Calculated properties

At the r²SCAN level, Pt at infinite dilution in CsCl-type ruthenium monosilicide (Pm$\bar{3}$m) shows a heat of solution of Pt on Ru's site of 0.81 eV, a heat of solution of Pt on Ru's site at saturation of 1.81 eV and a change of volume by one atom of Pt on Ru's site of 4.3 Å³.
At the r2SCAN+U level, rhombohedral Ni2 O6 Sb1 Sc1 (R3) shows a mean Bader charge (Ni) of 1.32 e, a mean Bader charge (Sc) of 2.14 e, a mean Bader charge (Sb) of 3.05 e and a mean Bader charge (O) of -1.30 e.
According to r²SCAN, tetragonal Ca1 Cr1 Mn1 P2 (I$\bar{4}$m2) (biaxial ε$_{∥}$ = +3%, (100) plane) (remark: doubtful) has a volume of 17 Å³/atom.
At the r2SCAN + SOC level, negative charge carriers (e⁻) in orthorhombic B1 K1 Li2 O3 (Pnma) shows a Seebeck coefficient at 600 K (doping 1e+18 per cm³) of -513 μV/K, a Seebeck coefficient at 600 K (doping 1e+19 per cm³) of -317 μV/K and a Seebeck coefficient at 600 K (doping 1e+20 per cm³) of -138 μV/K.
According to r²SCAN, ScCu$_{2}$Ga deposited on 6H-SiC(0001) has an interface energy of 1.16 J/m².
At the PBEsol level, Bi12WMo3Te2O36 (P1) shows a magnetic moment of 0.0 μB/atom.
According to HSE06, Zn vacancy in ZnBeTe2 (Pmn21) (remark: further charges may be stable) has a transition level above valence band (-1/-2) of 0.55 eV and a transition level below conduction band (-1/-2) of 2.08 eV.
At the r2SCAN+rVV10 level, tetragonal Ba1 Ga2 Te4 (P4/nbm) shows an electron mass (in the ab plane) of 0.25 m_e and an electron mass (along c) of 0.24 m_e.
According to r²SCAN, orthorhombic Al1 Au3 Y2 (Fmmm) has a reflectance (450 nm) of 39 %, a reflectance (550 nm) of 55 %, a reflectance (633 nm) of 59 % and a reflectance (650 nm) of 59 %.
According to r2SCAN+rVV10, spinel Y$_{2}$MgTe$_{4}$ has an electrons per atom (filled shells, Y 4d) of 1.8, an electrons per atom (filled shells, Te 5s) of 1.7, a band centre from the valence band top (filled shells, Te 5s) of -10.29 eV, an electrons per atom (filled shells, Te 5p) of 4.8 and a band centre from the valence band top (filled shells, Te 5p) of -1.85 eV.
At the r2SCAN+U level, triclinic K4 Mn1 O4 (P$\bar{1}$) shows a hole mass (at 10° from b) of 4.0 m_e and a hole mass (at 14° from the normal to the bc plane) of 23 m_e.
At the r²SCAN level, the (001) surface of RhAsS (Pca21) (ending in S over Rh, from the bulk band edges) shows a surface ionization energy of 5.7 eV.
At the r²SCAN level, tetragonal Ge2 La2 Y1 (P4/mbm) shows an electrons per atom (filled shells, Ge 4s) of 1.4, a band centre from the Fermi level (filled shells, Ge 4s) of -7.73 eV, an electrons per atom (filled shells, Ge 4p) of 3.0 and a band centre from the Fermi level (filled shells, Ge 4p) of -1.57 eV.
At the r2SCAN+rVV10 level, monoclinic Cl4 I2 Tl2 Zr1 (C2/m) shows an electron mass (at 4° from the normal to the bc plane) of 1.2 m_e, an electron mass (along b) of 3.1 m_e and an electron mass (at 4° from c) of 3.7 m_e.
At the MN12-SX level, cubic dimagnesium germanide (biaxial ε$_{∥}$ = +1%, (111) plane) shows a calculated band gap of 0.7 eV. Experiment gives unstrained Mg2Ge (Fm-3m) a band gap of 0.57 eV (0 K, indirect).
According to r2SCAN+U, monoclinic Br5 Ce1 La1 (P2$_{1}$/m) has a field gradient Vzz (La) of 5.72 ×10²¹ V/m², a field gradient's asymmetry (La) of 0.81, a quadrupole coupling size (La) of 28.5 MHz and a highest NQR line (La) of 5.67 MHz.